First-principles data

We ran r2SCAN+rVV10 on orthorhombic GdO3H3 in Cmcm, orthorhombic and found that its ρ_calc is 5.11 g/cm3 and its cohesive energy per atom is 4.85 eV atom⁻¹. In experiments on GdO3H3 (P63/m), the density is 5.56 g/cm³.
When orthorhombic ZnCs2BrCl3 in P212121, orthorhombic is calculated with HSEsol, the net spin moment is 0.0 μ_B/atom.
We ran HSE06 on monoclinic MoNaO3F in C2/m, monoclinic and found that its total (electronic + ionic) dielectric constant is 12.
We ran r²SCAN on hcp Ag in P63/mmc (at 4.5 GPa) and found that its resistivity–mean free path product in the basal plane is 7.992 10⁻¹⁶ Ω m² and its product of resistivity and electron mean free path along the c direction is 8.709 10⁻¹⁶ Ω m².
We ran r²SCAN on tetragonal YOBr in P4/nmm, tetragonal and found that its computed Eg is 5.1 eV.
When fluorite-type SrCl2 in Fm-3m, cubic is calculated with r2SCAN+D3, the ρ_calc is 3.13 g/cm3 and the energy above the convex hull of competing phases is -272 meV/atom. Experiment gives it a density of 3.052 g/cm³ (fluorite, 300 K, X-ray density).
We ran PW91 on hexagonal Ti in P6/mmm, hexagonal and found that its average DOS within approximately ±0.2 eV of the Fermi level is 0.964 states/eV per atom and its average electron speed at the Fermi level is 2.333 10⁵ m/s.
We ran r2SCAN+rVV10 on orthorhombic SrCsCl3 in Pnma, orthorhombic and found that its lowest optical phonon frequency is 33 1/cm and its maximum phonon frequency ω_max is 267 1/cm.
We ran the learned potential PET-OMATPES, at its own relaxed structure and not DFT's on tetragonal VZr2H6 in I4/mmm, tetragonal and found that its equilibrium volume predicted by a machine-learned interatomic potential is 8.34 Å^3/atom, its formation energy from geometry optimization with a machine learning interatomic potential alone is -0.486 eV atom⁻¹ and its energy above the hull after geometry optimization with a machine-learning force field alone is 12 meV/atom.
When orthorhombic AcO4N in Pmmn, orthorhombic is calculated with r2SCANh, the formation energy from the elements is -1.8 eV atom⁻¹.
When triclinic Co4F15 in P1, triclinic is calculated with r2SCAN+U, the net spin moment is 0.3 μ_B/atom.
We ran r2SCAN+rVV10 on trigonal HgCaI3 in P-31m, trigonal and found that its energy per unit area required to peel a layer from the bulk is 12.0 meV/Å².
When cubic InBr in Pm-3m, cubic is calculated with HSEsol, the net spin moment is 0.0 μ_B/atom.
We ran r²SCAN on rhombohedral InRbO2 in R-3m, rhombohedral and found that its ρ_calc is 6.22 g/cm3, its energy above the convex hull of competing phases is -53 meV/atom and its cohesive energy per atom is 3.94 eV atom⁻¹.
We ran r²SCAN on triclinic MoTeO6 in P-1, triclinic and found that its volume is 12 Å^3/atom.
When hexagonal MgKI3 in P63/mmc, hexagonal (temperature: 300) is calculated with PET-OMAD, anharmonic (SCPH), at 300 K (on a structure that the potential relaxed and DFT didn't), the volume at 300 K from SCPH with a machine-learned potential is 39.88 Å^3/atom.